Calculated properties

We ran DFT (PBEsol) on NaMnSb (space group P4/nmm) and found that its conventional cell volume is 147.9 Å³, its number of atoms in the cell is 6 and its volume per atom is 24.64 Å³.

We ran HISS on Sr2Ca2Zn2Bi3As (space group Cm, #8) and found that its unit-cell volume (20 atoms) is 595.0 Å³.

We ran r2SCAN meta-GGA on Sr2Mn3As2O2 (space group I4/mmm) and found that its unit cell volume (18 atoms) is 318.2 Å³.

When 1T-WS2 (space group P-3m1) is calculated with r2SCAN+D3(BJ), the conventional cell volume is 53.79 Å³ and the number of atoms in the cell is 3.

When Ti2SiAsTe2 (space group P-4m2, #115) is calculated with r2SCAN+D3(BJ), the cell volume is 124.2 Å³ and the number of atoms in the cell is 6.

When WRu3Cu2 (space group P4/mmm) is calculated with r2SCAN meta-GGA, the unit-cell volume is 80.37 Å³ and the number of atoms in the cell is 6.

We ran r2SCAN meta-GGA on AgZnF5 (space group C2/c, #15) and found that its cell volume (28 atoms) is 404.0 Å³.

We ran DFT (PBEsol) on RbYbSe2 (space group P63/mmc) and found that its unit-cell volume (8 atoms) is 228.8 Å³.

We ran r2SCAN+rVV10 on Mn2MoCl7 (space group C2, #5) and found that its unit-cell volume is 895.6 Å³, its number of atoms in the cell is 40 and its volume per atom is 22.39 Å³.

We ran HISS on CuYIn (space group P63/mmc) and found that its volume of the unit cell (6 atoms) is 130.9 Å³ and its volume per atom is 21.82 Å³.

When LiPbCl3 (space group R3c, #161) is calculated with r2SCAN+rVV10, the unit cell volume (hexagonal axes) is 710.1 Å³ and the number of atoms in the cell is 30.

When Ba4Pb2Bi5 (space group P2/m) is calculated with HISS, the volume of the conventional unit cell is 425.6 Å³ and the number of atoms in the cell is 11.

When AlNiF6 (space group R-3, #148) is calculated with HSE06 hybrid DFT, the unit-cell volume (hexagonal axes) is 274.5 Å³ and the number of atoms in the cell is 24.

When MoFe42Si13As2 (space group I4mm, #107) is calculated with r2SCAN meta-GGA, the cell volume is 1340 Å³ and the number of atoms in the cell is 116.

When TaNbO4 (space group P21/c) is calculated with PET-OMat-S (machine-learned potential), the unit cell volume is 145.9 Å³ and the number of formula units Z is 2.

When SnSi5C6 (space group P31m) is calculated with PBE+D3(BJ), the cell volume (12 atoms) is 133.2 Å³ and the volume per atom is 11.10 Å³.

When AgAuF8 (space group C2/m, #12) is calculated with DFT (PBE), the volume of the conventional unit cell (20 atoms) is 322.2 Å³.

When stannite-type Cu2HgGeTe4 is calculated with HSE06 hybrid DFT, the unit cell volume is 461.1 Å³ and the number of formula units Z is 2.

When GaB5N5P (space group P3m1, #156) is calculated with r2SCAN+rVV10, the cell volume (Z = 1) is 111.1 Å³.

When BaLi4Se3 (space group Cmcm, #63) is calculated with r2SCAN meta-GGA, the unit-cell volume is 696.4 Å³, the number of formula units Z is 4 and the volume per atom is 21.76 Å³.

We ran r2SCAN meta-GGA on Rb2Pu3O8(SeO3)2 (space group P-1, #2) and found that its volume of the unit cell is 376.9 Å³ and its number of formula units Z is 1.

When La3GaO (space group Pm-3m, #221) is calculated with r2SCAN meta-GGA, the volume of the conventional unit cell (Z = 1) is 125.6 Å³.

When Ba6Ti4O13(O2) (space group P4/nmm, #129) is calculated with r2SCAN+U+rVV10, the unit cell volume (50 atoms) is 706.5 Å³.

We ran DFT-LDA on Hf5Si3 (space group P63/mcm) and found that its cell volume is 281.9 Å³ and its number of atoms in the cell is 16.